| compound | space group | functional | result |
|---|---|---|---|
| hexagonal LiBH4 | P63mc | DFT (r2SCAN) | refractive index n⊥ for polarisation normal to c 1.546; refractive index nc (E ∥ c) 1.513 |
| In2Te3 | Cc | DFT (r2SCAN) | refractive index for light polarized at θ = 86° from z and φ = 180° from x 2.936; n (E ∥ b) 2.961; refractive index for light polarized at θ = 4° from z and φ = 0° from x 3.032 |
| hexagonal BaI2 | - | r2SCAN and r2SCAN+rVV10 | refractive index n⊥ for polarisation normal to c 2.046; refractive index nc (E ∥ c) 2.014 |
| ordered Mg0.25Zn0.75O | Pmn2_1 | DFT (r2SCAN) | na 1.939; n (E ∥ b) 1.936; refractive index nc (E ∥ c) 1.955 |
| LaY2ScSe6 | R3 | DFT (r2SCAN) | refractive index n⊥ for polarisation normal to c 2.608; refractive index nc (E ∥ c) 2.603 |
| ordered Hg0.25Zn0.75Se | Pmn2_1 | r2SCAN and r2SCAN+rVV10 | na 2.676; n (E ∥ b) 2.658; refractive index nc (E ∥ c) 2.698 |
| Mg2InNbN4 | Pmn21 | DFT (r2SCAN) | na 2.405; n (E ∥ b) 2.205; refractive index nc (E ∥ c) 2.386 |